DFT results

Crystal & Symmetry & Case & Functional & Theoretical energy band gap [eV] \\
\hline
K₂GeCl₆ & I4/m, #87 & - & HSE06 hybrid DFT & 3.39 \\
Na2NpCl6 & P42/mnm & - & HSE06 hybrid DFT & 3.61 \\
PbCeBr6 & R-3 & - & r²SCAN+rVV10 & 1.07 \\
gamma-Ge₃N₄ & Fd3̄m, #227 & 10 GPa & TM & 2.40 \\